Simulation summary

When LaYO3(100) (Pnma) on a Fe(100) (Im-3m) substrate is calculated with r2SCAN+rVV10 (remark: this method missed its lab check), the film's static dielectric constant along the surface normal is 27.1.
When Pnma CaZrO3(001) on Im-3m Ta(110) is calculated with r2SCAN+rVV10 (remark: this method missed its lab check), the film's static dielectric constant along the surface normal is 28.6.
When BN(110) (F-43m) on a single-layer ZrS2 substrate is calculated with r2SCAN+rVV10 (remark: this method missed its lab check), the film's static dielectric constant along the surface normal is 7.14.
We ran r2SCAN+rVV10 on BaF2(111) (Fm-3m) on a TaN(100) (Fm-3m) substrate (remark: this method missed its lab check) and found that its film's static dielectric constant along the surface normal is 7.38.
We ran r2SCAN+rVV10 on YF3(010) (Pnma) on a Mo2N(001) (I41/amd) substrate (remark: this method missed its lab check) and found that its film's static dielectric constant along the surface normal is 8.95.